First-principles data

iridium cobalt silicide (Ir3CoSi2) (Pmc21, No. 26)
functional: SevenNet-l3i5 (machine-learned potential)
unit-cell volume: 158.1 Å³
number of formula units Z: 2
volume per atom: 13.18 Å³

LiBPO4F (Cc, No. 9)
functional: DFT-r2SCAN
cell volume (Z = 4): 353.0 Å³

lutetium gallium nitride (LuGa2N3) (Imm2, No. 44)
functional: AM05
cell volume V (Z = 2): 155.0 Å³

Co6GeSi (I41/amd, No. 141)
functional: DFT-r2SCAN
volume of the conventional unit cell: 351.7 Å³
number of atoms in the cell: 32
volume per atom: 10.99 Å³

La8O8Te3S (P4/mmm, No. 123)
functional: DFT-PBEsol
cell volume V (20 atoms): 420.4 Å³
volume per atom: 21.02 Å³

divanadium nitride (Pnnm, No. 58)
functional: DFT-PBEsol
volume of the unit cell (6 atoms): 60.86 Å³

BiSnIn5Sb2Te (P1, No. 1)
functional: DFT-r2SCAN
unit cell volume: 364.3 Å³
number of formula units Z: 1

Nb-Ru-Co-Al compound NbRuCoAl (Pmmm, No. 47)
functional: DFT-r2SCAN
conventional cell volume: 55.99 Å³
number of atoms in the cell: 4
volume per atom: 14.00 Å³

SnPbSi4C3Ge3 (Cm)
functional: DFT-PBEsol
unit cell volume (Z = 2): 412.3 Å³
volume per atom: 17.18 Å³

iridium indium antimonide (IrIn31Sb32) (Cm, No. 8)
functional: r2SCAN+rVV10
unit-cell volume (Z = 2): 4381 Å³

14H-cadmium iodide (P3m1, No. 156)
functional: PBE+D3(BJ)
cell volume V: 743.7 Å³
number of formula units Z: 7
volume per atom: 35.41 Å³

AuAg8In2Sb (Amm2)
functional: DFT-PBEsol
conventional cell volume: 438.8 Å³
number of formula units Z: 2

Zr-Ni-Ag compound ZrNi5Ag2 (I4/mmm, No. 139)
functional: DFT-PBEsol
unit cell volume (Z = 2): 208.8 Å³
volume per atom: 13.05 Å³

Au2CsPO4 (I-42m, No. 121)
functional: DFT-r2SCAN
unit-cell volume: 255.4 Å³
number of formula units Z: 2

In3AlSb4 (Pm)
functional: HISS
volume of the unit cell: 263.4 Å³
number of formula units Z: 1

tantalum nitride (P63/mmc, No. 194)
functional: DFT-PBE
cell volume (4 atoms): 43.04 Å³

vanadium dioxyfluoride (Cc, No. 9)
functional: r2SCAN+rVV10
conventional cell volume (Z = 4): 185.1 Å³

Nb5Sb (Cmmm)
functional: r2SCAN+SOC
unit cell volume: 221.9 Å³
number of atoms in the cell: 12

V2SeS3N6Cl4 (P1, No. 1)
functional: PET-OMat-S+D3(BJ) (machine-learned potential)
unit cell volume (Z = 1): 296.6 Å³

IrSnSe (P21/c)
functional: DFT-r2SCAN
volume of the unit cell (12 atoms): 244.5 Å³

Hf-Ti-Mo compound Hf3TiMo8 (P-4m2, No. 115)
functional: DFT-PBEsol
unit cell volume: 207.2 Å³
number of formula units Z: 1
volume per atom: 17.27 Å³

zinc telluride (Pnma, No. 62)
functional: HSE06+D3(BJ)
unit cell volume: 218.6 Å³
number of atoms in the cell: 8
volume per atom: 27.33 Å³

tantalum vanadium carbide (Ta5VC6) (P-3m1, No. 164)
functional: r2SCAN+rVV10
unit cell volume (12 atoms): 128.6 Å³

Sc-Ag-In compound ScAgIn2 (Fm-3m, No. 225)
functional: DFT (LDA)
volume of the unit cell (Z = 4): 315.6 Å³